{"formula": "(310)-oriented CuSc5S8 surface", "sg": "F-43m, #216", "xc": "DFT-r2SCAN", "surface energy [J/m2]": 0.66}
{"formula": "GaBNAs", "sg": "P-6m2", "xc": "HSE06+D3(BJ)", "computed band gap [eV]": 0.42}
{"formula": "BaCaZnP2", "sg": "Cmc21, #36", "xc": "DFT-PBEsol", "remark": "doubtful", "mean electronic relative permittivity": 10.53, "mean lattice thermal conductivity at 300 K [W/(m K)]": 2.889, "mean lattice thermal conductivity at 300 K with a single isotope of each element [W/(m K)]": 2.912, "long-wavelength refractive index (mean over directions)": 3.245}
{"formula": "Cs3Cr2SnCl9", "sg": "C2, #5", "xc": "DFT-HSE06", "computed least direct gap [eV]": 2.12, "computed band gap with spin-orbit coupling [eV]": 2.12}
{"formula": "FeBe", "sg": "Pm-3m, #221", "case": "spin-restricted", "xc": "DFT-r2SCAN", "density [g/cm³]": 6.22, "cohesive energy [eV/atom]": 3.96, "states at Fermi level [per eV per atom]": 1.577}
{"formula": "AgBSe2", "sg": "P-1, #2", "case": "evaluated at temperature T = 300 K", "xc": "r2SCAN+rVV10", "frequency below which heat is carried in 100 nm grains (50%) [cm-1]": 25, "frequency below which heat is carried in 100 nm grains (90%) [cm-1]": 90}
{"formula": "MoN-terminated δ-MoN-structured MoN (11−20) with an Os (0001) overlayer", "xc": "r2SCAN+rVV10", "work of separation [J/m²]": 4.46, "work of adhesion (at most twice the metal's surface energy) [J/m²]": 4.46, "contact angle [degrees]": 77.0, "spacing [Å]": 2.04}
{"formula": "SrLaMgTaO6", "sg": "Pc, #7", "case": "V_O, 2a position with (x, y, z) = (0.0, 0.48, 0.79)", "xc": "r2SCAN with HSE06 band edges", "zero phonon line (hole capture at charge +1) [eV]": 3.54, "relaxation energy (hole capture at charge +1) [eV]": 1.03, "mean phonon energy (hole capture at charge +1) [meV]": 52, "lower bound on the Huang Rhys factor (hole capture at charge +1)": 19.7, "emission peak if radiative (hole capture at charge +1) [eV]": 2.51}
{"formula": "Ba2PdTiO5", "sg": "P4/mmm, #123", "xc": "the Bethe-Salpeter equation (on r2SCAN's bands)", "binding energy of the lowest singlet exciton by the Bethe-Salpeter equation [eV]": 0.610, "separation of the lowest singlet from the first that isn't dark [meV]": 512, "height of the lowest singlet exciton above the lowest triplet [meV]": 375.8}
{"formula": "YNi2Si3", "sg": "I4/mmm, #139", "xc": "DFT-r2SCAN", "remark": "metallic, and in good metals electrons carry most of the heat", "bulk over shear modulus": 1.73, "longitudinal sound speed [km/s]": 6.82, "transverse sound speed [km/s]": 3.90, "mean sound speed [km/s]": 4.33, "Debye temperature [K]": 523, "minimum lattice thermal conductivity [W/(m K)]": 1.3}
{"formula": "PuCu6Al6", "sg": "Immm, #71", "xc": "DFT-r2SCAN", "plasma frequency [eV]": 3.90, "rms Fermi velocity [×10⁵ m/s]": 4.70, "resistivity times mean free path [×10⁻¹⁶ Ω m²]": 18.0, "lowest plasma frequency [eV]": 3.29, "highest plasma frequency [eV]": 4.76, "resistivity times mean free path along best axis [×10⁻¹⁶ Ω m²]": 13.4}
{"formula": "tetragonal LiMnO2", "xc": "r2SCAN+U", "shear modulus [GPa]": 72.6, "Young's modulus [GPa]": 179, "Poisson ratio": 0.24, "density [g/cm³]": 4.22, "hydrostatic bulk modulus [GPa]": 101, "universal anisotropy index": 1.3, "measured": "LiMnO2 (orthorhombic, Pmmn): density 4.2 g/cm³"}